First-principles data

CuMgSTe (space group P4/mmm) / SCAN / volume of the unit cell (Z = 1): 78.68 Å³
HfSiO4 (space group F-43m) / mBEEF / volume of the unit cell (Z = 4): 540.3 Å³
intermetallic ZrGaAl2 (space group P4/mmm) / HSEsol+SOC / volume of the unit cell: 66.57 Å³ / number of formula units Z: 1
intermetallic MgAg3 (space group I4/mmm) / LDA / volume of the unit cell: 130.5 Å³ / number of formula units Z: 2
HfZrSrBaO6 (space group F-43m) / SevenNet-l3i5 (machine-learned potential) / volume of the unit cell: 592.5 Å³ / number of formula units Z: 4
gallium aluminum selenide (Ga3Al7Se15) (space group Cc) / r2SCAN / volume of the unit cell: 2534 Å³ / number of formula units Z: 4
AlB4N4P (space group R3m) / r2SCAN / volume of the unit cell (hexagonal axes, 30 atoms): 238.0 Å³
VLi3SSe3 (space group R3m) / MS-B86bl / volume of the unit cell (hexagonal axes): 724.1 Å³ / number of formula units Z: 3 / volume per atom: 30.17 Å³
InV4NiSe8 (space group F-43m) / PBEsol / volume of the unit cell (Z = 4): 1103 Å³ / volume per atom: 19.69 Å³
molybdenum germanide (MoGe2) (space group P6222) / PBEsol / volume of the unit cell: 133.5 Å³ / number of formula units Z: 3 / volume per atom: 14.83 Å³
intermetallic Zr5Zn (space group P-62m) / PBEsol / volume of the unit cell (Z = 1): 125.7 Å³ / volume per atom: 20.94 Å³
copper rhodium selenide (CuRh2Se4) (space group Fd-3m) / PBEsol / volume of the unit cell (56 atoms): 1070 Å³ / volume per atom: 19.10 Å³
dysprosium chromium germanide (DyCr2Ge2) (space group I4/mmm) / r2SCAN / volume of the unit cell: 179.4 Å³ / number of formula units Z: 2
rubidium lithium titanium sulfide (RbLi3TiS4) (space group P21/m) / HSEsol / volume of the unit cell (Z = 2): 429.3 Å³
PbSi2Ge3 (space group P3m1) / PET-OMAD-S (machine-learned potential) / volume of the unit cell (Z = 2): 291.3 Å³
ScIn3C3 (space group P63/mmc) / PBE / volume of the unit cell: 220.7 Å³ / number of atoms in the cell: 14
titanium tantalum tungsten silicide (TiTaW2Si2) (space group Fmm2) / HSE06 / volume of the unit cell: 356.3 Å³ / number of atoms in the cell: 24
Nd2Zn6Ge3 (space group P-62m) / r2SCAN / volume of the unit cell (Z = 1): 203.9 Å³
intermetallic TiMnIrPd (space group P42/mmc) / r²SCAN+rVV10 / volume of the unit cell: 116.0 Å³ / number of formula units Z: 2 / volume per atom: 14.50 Å³
strontium hafnium titanium oxide (Sr2HfTiO6) (space group C2/m) / MACE-MPA-0 (machine-learned potential) / volume of the unit cell: 261.6 Å³ / number of atoms in the cell: 20 / volume per atom: 13.08 Å³
copper mercury gallium telluride (CuHg2GaTe4) (space group P-42m) / r²SCAN+rVV10 / volume of the unit cell: 245.0 Å³ / number of formula units Z: 1
Si7C (space group Pm) / LDA / volume of the unit cell: 134.0 Å³ / number of formula units Z: 1 / volume per atom: 16.75 Å³
calcium manganese oxide (CaMn2O3) (space group P21/m) / PBE+U / volume of the unit cell (Z = 2): 174.4 Å³
intermetallic Ba2Cu3 (space group R-3m) / PBEsol / volume of the unit cell (hexagonal axes, 15 atoms): 406.4 Å³
Fe2AsBr (space group P-6m2) / PBEsol / volume of the unit cell: 65.62 Å³ / number of formula units Z: 1 / volume per atom: 16.41 Å³
Y2Mg2S5 (space group Cmcm) / r²SCAN+rVV10 / volume of the unit cell: 748.8 Å³ / number of formula units Z: 4 / volume per atom: 20.80 Å³
Ge7SeTe6 (space group R3) / PBEsol / volume of the unit cell (hexagonal axes, 42 atoms): 1073 Å³
intermetallic Mg8ZnGa2 (space group Immm) / r2SCAN / volume of the unit cell: 442.9 Å³ / number of atoms in the cell: 22 / volume per atom: 20.13 Å³
AgTi6S12 (space group C2/m) / r2SCAN / volume of the unit cell: 769.9 Å³ / number of formula units Z: 2
copper manganese lead sulfide (Cu2MnPbS4) (space group I-42m) / MS2 / volume of the unit cell (Z = 2): 337.4 Å³ / volume per atom: 21.08 Å³
cadmium iodide (CdI2) (space group R-3m) / HSE06+D3 / volume of the unit cell (hexagonal axes): 615.1 Å³ / number of atoms in the cell: 18
intermetallic NiAg3 (space group Pm-3m) / PBE / volume of the unit cell (4 atoms): 64.09 Å³